compound & symmetry & method & remark & result \\
\hline
CuI3 & P2/c, monoclinic & r²SCAN+rVV10 & - & exfoliation energy 15.3 meV/Å² \\
CuSiSr2 & R3m, rhombohedral & r²SCAN+rVV10 & - & exfoliation energy 53.1 meV/Å²; exfoliation energy without the dispersion term 45.46 meV/Å² \\
Br4OReTl & C2/m, monoclinic & r²SCAN+rVV10 & - & exfoliation energy 16.6 meV/Å²; exfoliation energy 69 meV/atom; layer states at Fermi level 0.07 per eV per atom; layer work function 5.78 eV; layer thickness between outermost nuclei 3.57 Å \\
1T-PtSe2 & P-3m1, trigonal & r²SCAN+D3 & - & exfoliation energy 26.6 meV/Å² \\
ReS8TaW2 & Cm, monoclinic & vdW-DF3-opt2 & - & exfoliation energy 23.8 meV/Å² \\
4Hc-TaSe2 & P63mc & r²SCAN+rVV10 & - & exfoliation energy 22.7 meV/Å²; exfoliation energy without the dispersion term 4.77 meV/Å² \\
B2H13MgN3 & P21/c, monoclinic & r²SCAN+rVV10 & - & exfoliation energy 21.2 meV/Å²; exfoliation energy 21 meV/atom; exfoliation energy without relaxing the layer 26.2 meV/Å²; layer ionisation energy 5.35 eV \\
O6TeTiTl2 & R3, rhombohedral & r²SCAN+rVV10 & - & exfoliation energy 16.9 meV/Å²; exfoliation energy 40 meV/atom; layer ionisation energy 5.90 eV; layer electron affinity 3.45 eV \\
MoTaTe4 & Pmn21, orthorhombic & r²SCAN+D4 & - & exfoliation energy 21.0 meV/Å² \\
Cl6IrMg & C2, monoclinic & r²SCAN+rVV10 & - & exfoliation energy 13.4 meV/Å²; exfoliation energy 54 meV/atom; layer ionisation energy 7.16 eV \\
MnRhSe4 & P2/m, monoclinic & r²SCAN+rVV10 & - & exfoliation energy 27.6 meV/Å²; exfoliation energy 104 meV/atom; exfoliation energy without relaxing the layer 36.1 meV/Å²; layer states at Fermi level 0.51 per eV per atom; layer work function 5.63 eV \\
BaIrSr2 & Cmcm, orthorhombic & r²SCAN+rVV10 & - & exfoliation energy 42.8 meV/Å²; exfoliation energy 228 meV/atom; layer states at Fermi level 0.38 per eV per atom; layer work function 2.76 eV; layer thickness between outermost nuclei 4.68 Å \\
C9H10NO9Tb & P-1, triclinic & r²SCAN+rVV10 & 4f levels left out & exfoliation energy 42.9 meV/Å²; exfoliation energy 43 meV/atom; layer ionisation energy 4.97 eV; layer electron affinity 1.81 eV \\